Computed values

Compound	Symmetry	Functional	Vibrational free energy at 50 K [meV per atom]	Vibrational free energy at 100 K [meV per atom]	Vibrational free energy at 200 K [meV per atom]	Vibrational free energy at 298 K [meV per atom]	Vibrational free energy at 600 K [meV per atom]	Vibrational free energy at 1000 K [meV per atom]
anti-K2NiF4-type Ca4Bi2O	-	r2SCAN+rVV10	29	24	2	-30	-173	-422
MgTe2O5	Pbcn	r2SCAN	63	61	50	31	-64	-244
SrPtTeO6	P312	r2SCAN	71	69	60	43	-41	-208
CaPtSn	Pnma	r2SCAN	23	17	-8	-44	-199	-464
HfZrSeS5	Pm	r2SCAN+rVV10	41	38	23	-2	-119	-333
Rb2CoF4	I4/mmm	r2SCAN+U	36	32	14	-14	-141	-369
SrGaAs	Pnma	r2SCAN+rVV10	24	18	-5	-40	-191	-452
Mg2CrV3O8	R-3	r2SCAN+U	75	74	69	57	-13	-161
CoSn(BO3)2	R-3	r2SCAN+U	100	100	94	83	18	-118
CuMnO3	P-1	r2SCAN+U	72	71	65	51	-24	-180
VCoAs	Pnma	r2SCAN	41	40	28	6	-103	-305
LaVO4	P4/nbm	r2SCAN	68	66	56	39	-50	-223
CuScF5	C2/c	r2SCAN	52	50	39	18	-83	-275
Na14Cd2O9	P-3	r2SCAN	45	43	30	8	-100	-301
BaRhIrO6	P312	r2SCAN	65	62	50	31	-63	-244
ZnFeAlO4	Imma	r2SCAN+U	74	73	67	55	-18	-170